| compound | symmetry | system | method | remark | result |
|---|---|---|---|---|---|
| NbV2C2 | R-3m | - | HSE06 | - | lowest optical phonon at the zone centre (negative if imaginary) 162.6 cm⁻¹ |
| Sr3Au2Zn3 | Cmcm | - | r2SCAN | - | interband ε2 (0.5 eV) 108; interband ε2 (0.75 eV) 53; interband ε2 (1 eV) 33; interband ε2 (1.25 eV) 23; interband ε2 (1.5 eV) 17; interband ε2 (2 eV) 8.3 |
| Mg3CrI8 | C2/m | - | r2SCAN with spin–orbit coupling | - | orbital moments (spins along b, Cr) 0.022 μB |
| Ca4IrZn3 | Pmm2 | - | r2SCAN | - | absorption of a small sphere in water (400 to 700 nm) 30 μm²/μm³; absorption of a small sphere in water (700 to 1350 nm) 6.6 μm²/μm³ |
| BPH4 | Pmmn | - | r2SCAN+rVV10 | - | shear modulus 12 GPa; Young's modulus 30 GPa |
| KTbZnTe3 | Cmcm | - | r2SCAN+rVV10 | - | volume 32.4 Å³/atom |
| Zr3ZnO | Cmcm | (130) facet, Zn-terminated, with Zr beneath | r2SCAN | - | tensile surface stress averaged over directions 2.0 N/m |
| Ti2Nb4N3Cl4F2 | C2/m | - | r2SCAN+D4 | the magnetic order is undecided | largest atomic moment 0.24 μB; magnetisation 0.05 T; size of the spin polarisation at Fermi level 18 %; lead of parallel spins over the best other order 0.0 meV per magnetic atom |
| Mg2MnF6 | P-31m | - | r2SCAN+U and HSE06 | - | strongest infrared line 426 cm-1; strongest infrared line's intensity 1189 km/mol; total infrared intensity 2366 km/mol; highest polar longitudinal frequency 594 cm-1 |
| MoNb9 | P4/mmm | - | r2SCAN | - | density 8.759 g/cm³; mean distance to the nearest neighbour 2.830 Å; lattice constant a 3.271 Å; lattice constant c 16.51 Å; mean distance from the Mo site to its 8 nearest neighbours 2.798 Å |
| hexagonal GeSb2Te4 | R-3m | - | r2SCAN with spin–orbit coupling | The undoped crystal's own electrons and holes change the coefficient by 10 μV/K or more up to 10¹⁸ per cm³ at 300 K, up to 10¹⁹ at 600 K and up to 10²⁰ at 900 K, and the second set's often at heavier doping and lower temperature too. Those values hang on the gap, and on giving electrons and holes the same relaxation time. r2SCAN usually makes a gap too narrow. HSE06 gives these bands a gap of 0.21 eV | undoped conductivity over relaxation time (300 K) 0.24 ×10¹⁸ per Ω m s; undoped conductivity over relaxation time (600 K) 1.3 ×10¹⁸ per Ω m s; undoped conductivity over relaxation time (900 K) 4.0 ×10¹⁸ per Ω m s |
| Na8Bi2Te | Immm | - | r2SCAN+rVV10 | - | field gradient Vzz (Bi) -11.5 ×10²¹ V/m²; field gradient's asymmetry (Bi) 0.35; quadrupole coupling size (Bi) 118 MHz; highest NQR line (Bi) 19.4 MHz; field gradient Vzz (Te) 8.11 ×10²¹ V/m²; field gradient's asymmetry (Te) 0.55 |